Simulation summary

Compound	Space group	Method	Cell volume V (10 atoms) [Å³]
BaPd2As2	P4/nmm	r2SCAN meta-GGA	211.5